| Crystal | Symmetry | Functional | Result |
|---|---|---|---|
| Cs2PdHgI5Cl | Fmm2 | PW91 | volume of the unit cell (Z = 4) 1667 Å³ |
| Cu1 Fe4 Li3 O12 | Immm | DFT-r2SCAN | volume of the conventional unit cell 355.2 Å³; number of formula units Z 2 |
| CdZn3S4 | P-4m2 | DFT-r2SCAN | cell volume V (8 atoms) 167.2 Å³ |
| Cr8Ir | I4/mmm | DFT-r2SCAN | unit-cell volume (18 atoms) 237.2 Å³ |
| Be2 Cd5 Se2 Te5 | R3m | SevenNet-l3i5+D3(BJ) (machine-learned potential) | cell volume V (hexagonal axes, Z = 3) 1228 Å³ |
| Sc3Ir3SiP2 | P-62m | revTPSS | unit cell volume 135.1 Å³; number of atoms in the cell 9 |
| Au1 La2 | Immm | BEEF-vdW | unit cell volume 201.3 Å³; number of formula units Z 2 |
| Li1 Mg1 P1 | P4/nmm | PET-OMat-S (machine-learned potential) | cell volume (Z = 2) 95.95 Å³ |
| Ga1 Ir2 Ta1 | I4/mmm | DFT-r2SCAN | cell volume (Z = 2) 119.8 Å³; volume per atom 14.98 Å³ |
| La2 N2 Se2 Zr1 | I4/mmm | PET-OMat-S+D3(BJ) (machine-learned potential) | volume of the conventional unit cell 277.2 Å³; number of atoms in the cell 14 |
| Al3 Ni2 W1 | P4/mmm | DFT-r2SCAN | volume of the conventional unit cell 77.28 Å³; number of formula units Z 1; volume per atom 12.88 Å³ |
| Ga4 Sb2 Se1 Sn1 | I-42m | vdW-DF-C09 | volume of the conventional unit cell 455.1 Å³; number of formula units Z 2 |
| Br1 Cl1 Si1 | Cc | r2SCAN+rVV10 | unit cell volume 383.9 Å³; number of atoms in the cell 12 |
| Si1 Te2 | Ibam | HSE06+D3 | unit-cell volume 437.9 Å³; number of atoms in the cell 12; volume per atom 36.49 Å³ |
| half-Heusler NiZnSb | - | DFT-r2SCAN | unit cell volume 203.7 Å³; number of formula units Z 4 |
| Sr3Al2Si4 | C2/m | DFT-r2SCAN | cell volume V (18 atoms) 427.0 Å³ |
| PbGeBiAs | R3m | DFT (LDA) | unit cell volume (hexagonal axes) 326.0 Å³; number of atoms in the cell 12 |
| ordered CdTe0.5S0.5 | R3m | DFT-r2SCAN | unit cell volume (hexagonal axes) 360.4 Å³; number of atoms in the cell 12 |
| H1 Ir3 Sc1 | Pm-3m | DFT-r2SCAN | cell volume V 62.60 Å³; number of formula units Z 1 |
| O2 Si1 | Ima2 | PET-OMAD-S (machine-learned potential) | conventional cell volume (24 atoms) 436.6 Å³ |
| Cd2ZnS2Se | Imm2 | PET-OMAD-S (machine-learned potential) | unit cell volume (Z = 2) 286.3 Å³; volume per atom 23.86 Å³ |
| HfZrPd12In2 | I4/mmm | HSE12 | unit cell volume 509.0 Å³; number of formula units Z 2; volume per atom 15.91 Å³ |
| Al2 B1 In1 P4 | Amm2 | DFT-PBEsol | unit cell volume (Z = 2) 307.1 Å³; volume per atom 19.19 Å³ |
| MgHg2S3 | Cc | DFT-r2SCAN | unit cell volume (Z = 4) 595.5 Å³; volume per atom 24.81 Å³ |